Calculated properties

Formula & Space group & Functional & Remark & Result \\
\hline
Ni$_{2}$La$_{2}$Se$_{5}$ & #11 & r2SCAN+rVV10 & - & density 6.64 g/cm³; cohesive energy 4.93 eV/atom; states at Fermi level 0.137 per eV per atom \\
Cu3Ti2O6 & C2/m & r2SCAN+U & the magnetic order is undecided & net magnetic moment 0.00 μB/atom \\